{"formula": "rhombohedral La2ZnCoO6", "sg": "No. 148", "xc": "r2SCAN+U", "B_0 [GPa]": 172}
{"formula": "monoclinic Mg2NbN3", "sg": "No. 15", "xc": "r2SCAN", "B_0 [GPa]": 155}
{"formula": "orthorhombic FePtMn2Ni4", "sg": "No. 38", "xc": "PET-OMat-S (machine-learned potential)", "B_0 [GPa]": 146}
{"formula": "tetragonal Sr2ScCrAsO3", "sg": "No. 129", "xc": "r2SCAN", "B_0 [GPa]": 89}
{"formula": "Sc12Co6Pd", "sg": "Im-3", "xc": "r2SCAN", "B_0 [GPa]": 76}
{"formula": "cubic Ni16CuGa15", "sg": "No. 225", "xc": "r2SCAN", "B_0 [GPa]": 178}
{"formula": "SrPtAl4", "sg": "Cmcm", "xc": "r2SCAN", "B_0 [GPa]": 75}
{"formula": "tetragonal KRh2Sb2", "sg": "No. 139", "xc": "r2SCAN+rVV10", "B_0 [GPa]": 44}